Compound & Space group & Theory & Result & experimental value \\
\hline
orthorhombic Nb$_{2}$SrO$_{4}$ & No. 57 & HSE & calculated least direct gap 2.20 eV; density 6.05 g/cm³; energy above competing phases -49 meV/atom & - \\
hexagonal CdO (cadmium oxide) & No. 176 & HSE & calculated least direct gap 1.48 eV; calculated band gap with spin-orbit coupling 1.48 eV & CdO (Fm-3m): smallest direct gap 2.28 eV, optical gap 2.5 eV \\
orthorhombic LaBaLiTe$_{3}$ & No. 63 & r2SCAN+rVV10 & calculated least direct gap 1.67 eV; calculated band gap with spin-orbit coupling 1.25 eV & - \\
triclinic Ga$_{3}$In$_{3}$TeSe$_{5}$Cl$_{6}$ & No. 2 & HSE & calculated least direct gap 3.32 eV; density 3.79 g/cm³; energy above competing phases 13 meV/atom & - \\
orthorhombic UCuPb$_{2}$S$_{5}$ & No. 36 & HSE & calculated least direct gap 1.32 eV & - \\
orthorhombic LiB$_{6}$O$_{9}$F & No. 33 & HSE & calculated least direct gap 8.36 eV; calculated band gap with spin-orbit coupling 8.36 eV & - \\
Zn3MnS4 & P3m1 & HSE & calculated least direct gap 3.44 eV & - \\
monoclinic SnScCuSe$_{3}$ & No. 12 & r²SCAN & calculated least direct gap 0.94 eV; calculated band gap with spin-orbit coupling 0.45 eV & - \\
C15H20N2O2 & C2 & HSE & calculated least direct gap 4.15 eV; calculated band gap with spin-orbit coupling 4.13 eV & - \\
triclinic C$_{14}$H$_{23}$NOSi & No. 2 & r2SCAN+rVV10 & calculated least direct gap 5.58 eV & - \\
orthorhombic HfK$_{2}$TeSe$_{2}$ & No. 63 & HSE & calculated least direct gap 1.74 eV; calculated band gap with spin-orbit coupling 1.69 eV; calculated least direct gap with spin-orbit coupling 1.69 eV & - \\
KLiSnAs2 & C2/m & r2SCAN+rVV10 & calculated least direct gap 0.31 eV; calculated band gap with spin-orbit coupling 0.21 eV & - \\